Computed values

Within DFT-r2SCAN, C5Ta4Zr2 in No. 12 is found to have a unit-cell volume of 277.9 Å³ and a number of atoms in the cell of 22.

Hg8SeTe7 in No. 156 was studied in DFT-HSE06, where its unit-cell volume (16 atoms) equals 554.6 Å³ and its volume per atom equals 34.66 Å³.

Within DFT-PBEsol, HgMgTe2 in No. 227 is found to have a unit-cell volume of 1718 Å³, a number of formula units Z of 16 and a volume per atom of 26.85 Å³.

Within DFT-r2SCAN, Cd2GeLi in No. 225 is found to have a unit-cell volume of 315.4 Å³ and a number of formula units Z of 4.

GeSn in No. 187 was studied in GFN1-xTB (tight binding), where its unit-cell volume equals 113.4 Å³ and its number of formula units Z equals 2.

Within r2SCAN+rVV10, Mg2OsY2 in No. 139 is found to have a unit-cell volume of 236.9 Å³, a number of atoms in the cell of 10 and a volume per atom of 23.69 Å³.

Within DFT-r2SCAN, CaCu2Pb2Sc in No. 164 is found to have a unit-cell volume of 133.4 Å³, a number of atoms in the cell of 6 and a volume per atom of 22.23 Å³.

O9Sr3Ti2Zr in No. 123 was studied in PET-OMAD-S (machine-learned potential), where its unit-cell volume (Z = 1) equals 188.8 Å³ and its volume per atom equals 12.59 Å³.

Li2O7Os2Sr in No. 139 was studied in DFT-r2SCAN, where its unit-cell volume (24 atoms) equals 267.1 Å³ and its volume per atom equals 11.13 Å³.

N2SeSn4Te in No. 187 was studied in MS1, where its unit-cell volume equals 163.6 Å³ and its number of atoms in the cell equals 8.

SnSSe in Pm was studied in r2SCAN+D3(BJ), where its unit-cell volume equals 297.5 Å³ and its number of formula units Z equals 4.

MgTiPd4 in Cmmm was studied in SevenNet-0 (machine-learned potential) (remark: doubtful: it relaxed to a cell whose proportions differ from the given one's by over 8%), where its unit-cell volume (12 atoms) equals 188.5 Å³.